Calculated properties

crystal	space group	system	functional	remark	result
ErO4Rb5	No. 59	-	r²SCAN+rVV10	4f moments left out	magnetic moment per atom 0.0 μB/atom
Ba2CuF7	No. 15	-	DFT-r2SCAN	-	magnetic moment per atom 0.0 μB/atom
O6VWZn2	No. 14	-	r²SCAN+U	-	Néel transition temperature 116 K; T_ord (mean field) 169 K; Curie–Weiss θ 51 K; magnon bandwidth W 117 meV; maximum spin-wave velocity 11 km s⁻¹
BrCl2IMn2	No. 8	indium substitutional on manganese (In_Mn) (next to 3 Br and 3 Cl), 1 in 8	PET-OMat-S (machine-learned potential)	doubtful: it includes the strain energy of another functional's geometry	substitution energy E_sub 0.6 eV
Cu12Pd3Rh	No. 123	-	DFT-r2SCAN	-	formation energy from the elements -0.1 eV atom⁻¹
Ca5MgSr4Te10	No. 166	-	Meep, on r²SCAN with the gap of HSE06	-	wire-grid polarizer extinction ratio at 248 nm 57.5 dB; transmittance of the wire-grid polariser at a wavelength of 248 nm 40 %
Au2CaPd3	No. 191	-	DFT-r2SCAN	-	perceptual lightness L* 82; CIELAB a* 0.00; yellowness (b*) 5; C* value in CIELAB color space 5
KNaO	P4/nmm	holes	HSE06 + spin-orbit coupling	-	(S²σ/τ)_max at T = 300 K 13 ×10¹⁰ W/(m K² s); (S²σ/τ)_max at T = 600 K 26 ×10¹⁰ W/(m K² s); (S²σ/τ)_max at T = 900 K 30 ×10¹⁰ W/(m K² s)
C14H12CoF2O6	No. 14	-	r²SCAN+rVV10	-	layer thickness d (between outermost atomic centres) 14.32 Å; bulk layer spacing d 14.46 Å; distance of closest approach between atoms of different layers 2.39 Å
MoS2(0001) (R3m) deposited on SrSb2O6(11-20) (P-31m)	-	-	r²SCAN+rVV10	-	separation work 0.33 J/m^2; shortest nearest-neighbor distance across the interface 2.99 Å; interfacial dipole -0.05 eV
Ca2LaLiSe4	No. 10	-	r²SCAN+rVV10	-	electron DOS effective mass 0.72 m0; N_C (300 K) 1.5e+19 cm⁻³; energy separation to the next conduction band 1.55 eV; hole mass 1.0 m0; hole density-of-states effective mass 1.4 m0; valence-band effective DOS at 300 K 4.2e+19 cm⁻³
Br5CuFeTl	No. 15	-	r²SCAN+U+rVV10	-	magnetic moment per atom 0.6 μB/atom
B2LaRh3	No. 191	-	DFT-r2SCAN	-	spectral width of the hyperbolic regime 0.00 eV; avg. Im ε_inter for λ from 800 to 2500 nm 24
CrIrTi2	No. 123	-	DFT-r2SCAN	-	plasma energy ħω_p 3.95 eV; root mean square (RMS) electron velocity on the Fermi surface 4.30 ×10⁵ m/s; interconnect figure of merit ρλ 14.6 ×10⁻¹⁶ Ω m²; minimum plasma frequency 3.39 eV; maximum plasma energy ħω_p 4.21 eV; ρ_0λ along the best axis 13.1 ×10⁻¹⁶ Ω m²
F4KTlZn	No. 107	-	r²SCAN shifted to the HSE06 gap	-	energy at which direct absorption first reaches 1 per micrometre 5.21 eV; computed absorption edge offset above E_g 0.00 eV; energy at which direct absorption first reaches 10 per micrometre 5.22 eV; direct absorption coefficient at 589 nm 0.00 per μm; ideal solar cell efficiency η (thickness L = 0.5 μm, direct absorption) 0.0 %
Gd3NbO7(100) (Cmcm) deposited on CuAlS2(110) (I-42d), coincidence cell 2	-	-	r²SCAN+rVV10	-	separation work 1.66 J/m^2; shortest nearest-neighbor distance across the interface 1.72 Å; interfacial dipole -3.17 eV